First-principles data

CaSnSe2 (space group R-3m) by r2SCAN meta-GGA → magnetic moment 0.00 μ_B/atom
LiVCl3 (space group No. 12) by r2SCAN+U+rVV10 → magnetic moment 0.00 μ_B/atom
Pb2NiMnO6 (space group No. 146) by r2SCAN+U → magnetic moment 0.50 μ_B/atom
LaAuSn (space group P63mc) by r2SCAN+rVV10 → magnetic moment 0.00 μ_B/atom
LiMnF4 (space group No. 13) by r2SCAN+rVV10 → magnetic moment 0.00 μ_B/atom
Co8Ge (space group No. 139) by r2SCAN meta-GGA → magnetic moment 1.58 μ_B/atom
Na2CdO2 (space group Pbcn) by r2SCAN meta-GGA → magnetic moment 0.00 μ_B/atom
GdPaIr4 (space group F-43m) by r2SCAN meta-GGA (remark: the magnetic order is undecided) → magnetic moment 1.23 μ_B/atom
YPdSb (space group F-43m) by HSE06+D3 → magnetic moment 0.00 μ_B/atom
CaCuSb (space group P63/mmc) by r2SCAN+rVV10 → magnetic moment 0.00 μ_B/atom
BaHg5Te (space group No. 129) by r2SCAN+rVV10 → magnetic moment 0.00 μ_B/atom
LiAcHfO4 (space group P4/nmm) by r2SCAN meta-GGA → magnetic moment 0.00 μ_B/atom
Pb2FeOsO6 (space group R3) by r2SCAN+rVV10 → magnetic moment 0.20 μ_B/atom
Li2CuGaP2 (space group No. 115) by r2SCAN+rVV10 → magnetic moment 0.00 μ_B/atom
ScZrMoAl3 (space group No. 166) by DFT (PBEsol) → magnetic moment 0.00 μ_B/atom
Cu3TaTeSe2S (space group Cm) by r2SCAN+rVV10 → magnetic moment 0.00 μ_B/atom
CsCuF6 (space group No. 132) by r2SCAN meta-GGA → magnetic moment 0.00 μ_B/atom
Sr2Cd(CN)6 (space group No. 5) by r2SCAN meta-GGA → magnetic moment 0.00 μ_B/atom
AlB2-type ThAl2 by r2SCAN meta-GGA → magnetic moment 0.00 μ_B/atom
NpNi2Ge2 (space group No. 139) by r2SCAN meta-GGA → magnetic moment 0.00 μ_B/atom
NiRhIr8 (space group No. 83) by r2SCAN meta-GGA → magnetic moment 0.13 μ_B/atom
ScPd2Hg (space group No. 225) by r2SCAN+rVV10 → magnetic moment 0.00 μ_B/atom
Li7AlSi2 (space group No. 166) by DFT (PBE) → magnetic moment 0.00 μ_B/atom
Sr2CrMoO6 (space group No. 225) by HSE06 hybrid DFT → magnetic moment 0.00 μ_B/atom